Simulation summary

Crystal	Symmetry	System	Method	Remark	Result
Ag3Ti3S8	R-3m	Nb atom occupying a Ti lattice site (Nb_{Ti}), substituted fraction x = 1/6	BEEF-vdW	-	ΔE_sub 0.9 eV
GaNi9Sr2	Cmmm	-	DFT-r2SCAN	-	mean Sr Bader volume 16.1 Å³; mean Ni Bader volume 13.9 Å³; mean Ga Bader volume 15.2 Å³
RuYAsO	P4/nmm	-	DFT-r2SCAN	-	incompressibility 114 GPa
Ni2YbB2C (112) surface	I4/mmm	terminated by B over YbNi2C	DFT-r2SCAN	-	surface energy per unit area 1.7 J/m^2
WNb2Ta	P4/mmm	-	DFT-r2SCAN	-	lightness (L*) 78; redness (a*) 1; CIELAB yellow-blue coordinate b* 0.00; C* 1
Ag2CuCoPb4N2	I4/mmm	-	DFT-HSE06	-	E_form 0.5 eV/atom
RbCs3Te2O8	P-3m1	-	DFT-r2SCAN	-	EFG V_zz (Rb) -3.24 ×10²¹ V/m²; Rb-site field-gradient asymmetry parameter 0.00; abs(C_Q) for Rb 10.5 MHz; max. NQR freq. (Rb) 5.23 MHz; EFG V_zz (Te) -3.53 ×10²¹ V/m²; Te-site field-gradient asymmetry parameter 0.00
U2CaO6	Immm	-	r2SCAN+U shifted to the HSE06 gap	-	refractive index along the a axis at 589 nm 2.19; refractive index n along [010] at λ = 589 nm 2.36; refractive index n_c at 589 nm 2.44
Pt3Sr2O9	I23	-	DFT-r2SCAN	-	Sr phonon band center 117 cm^-1; Pt phonon band center 200 cm^-1; O phonon band center 464 cm^-1
BiNi4Hf4Sb3	Fmm2	-	PET-OMat-S (machine-learned potential)	doubtful: it includes the strain energy of another functional's geometry	ΔE_mix vs. Pmma HfNiBi and Pmma HfNiSb -2.618 meV/atom
Al3YLa	Cmcm	-	DFT-r2SCAN	-	E_form -0.5 eV/atom
Ga2S3	Cm	p-type transport	r2SCAN with spin–orbit coupling	-	Seebeck coefficient (1e+18 cm⁻³ doping, 600 K) 697 uV/K; Seebeck coefficient (1e+19 cm⁻³ doping, 600 K) 498 uV/K; Seebeck coefficient (1e+20 cm⁻³ doping, 600 K) 301 uV/K; Seebeck coefficient (1e+21 cm⁻³ doping, 600 K) 114 uV/K
NiCuS2	I-42d	-	DFT-r2SCAN	-	E_form -0.4 eV/atom
Al3Pd2Sc3Si	P-62m	-	DFT-r2SCAN	-	reflectivity for light of wavelength 450 nm 53 %; reflectivity for light of wavelength 550 nm 56 %; reflectivity for light of wavelength 633 nm 59 %; reflectivity for light of wavelength 650 nm 59 %
Rh2O3(II)-type Al2O3	-	Al-site vacancy (V_{Al})	r2SCAN with HSE06 band edges	-	(2-/3-) charge transition level above the VBM 3.29 eV; (2-/3-) charge transition level below the CBM 4.20 eV
CuIn3P2Te2	P-4m2	In on Cu's site, in the growth that favours it most	r2SCAN+rVV10 with HSE06 band edges	further charges may be stable	formation energy (E_F = E_g/2) 0.77 eV
Cu4TiSe4	I-42m	(001) surface, ending in half a plane of Cu over 2 Se	DFT-r2SCAN	-	Cu surface-atom displacement along the outward normal, referenced to the slab center -0.26 angstrom
CrCoAs	P-62m	-	DFT-r2SCAN	-	lightness (L*) 76; redness (a*) 2; CIELAB yellow-blue coordinate b* -1; C* 2
ScPdAgGa	F-43m	-	DFT-r2SCAN	-	mean Sc Bader volume 10.5 Å³; mean Pd Bader volume 20.9 Å³; mean Ag Bader volume 19.3 Å³; mean Ga Bader volume 16.0 Å³
Pu3PN3	R-3	-	DFT-r2SCAN	-	EFG V_zz (P) -0.35 ×10²¹ V/m²; P-site field-gradient asymmetry parameter 0.00; EFG V_zz (N) -0.57 ×10²¹ V/m²; N-site field-gradient asymmetry parameter 0.91; abs(C_Q) for N 0.284 MHz; max. NQR freq. (N) 0.277 MHz
BiSrO3	R-3c	-	DFT-r2SCAN	-	density 7.32 g/cm3
TmCu4Ge2	P42/mnm	(211) surface	DFT-r2SCAN	-	E_ad (intact H2O, r2SCAN) -1.15 eV
Hf3Sc2Ge4	P21/c	-	DFT-r2SCAN	-	E_form -0.8 eV/atom
Tl2ZrAs2O8	P-3	-	DFT-r2SCAN	-	electron band mass 0.75 m0
ScMnBa2Te5	Cmc21	-	DFT-HSE06	-	calculated band gap in one spin channel 1.78 eV
CuLa3SiS7	P63	at 600 kelvin	DFT-r2SCAN	-	ω at 50% κ_ph accumulation 40 cm^-1; ω at 90% κ_ph accumulation 99 cm^-1
Co2KRb2F7	Imm2	-	r2SCAN+U shifted to the HSE06 gap	-	long-wavelength refractive index 1.49; clamped-ion dielectric permittivity ε(∞) 2.23; index of refraction at 589 nm 1.50; long-wavelength refractive-index anisotropy 0.001; double refraction for 589 nm light 0.001; Abbe number 79
Zn2Hg2MgS5	Imm2	-	LDA+U	-	calculated energy band gap 0.7 eV
SrLa3Mg4	Pmmm	-	DFT-r2SCAN	-	elastic stiffness constant C44 9.6 GPa; elastic stiffness constant C55 32.2 GPa; elastic stiffness constant C66 32.7 GPa
TaC(100)/Ta2C(0001) stack	-	-	r2SCAN+rVV10	-	work of interfacial separation 4.15 J/m^2; smallest cross-interface atomic separation 2.24 angstrom; ΔΦ (film relative to the substrate) -1.39 eV
ordered Mg0.25Cd0.75Se	P-43m	-	MACE-MPA-0 (machine-learned potential)	-	E_form -0.8 eV/atom
monolayer WTe2 stacked on monolayer PdSe2	-	-	HSE06 with r2SCAN's spin-orbit shift	-	calculated energy gap of the bottom layer 2.252 eV; calculated energy gap of the top layer 1.139 eV